1. zinc blende cadmium telluride, In–H defect pair (In_{Cd}–Hᵢ): HSE06 transition level (2+/0) above Ev 0.76 eV, transition level (2+/0) below Ec 0.75 eV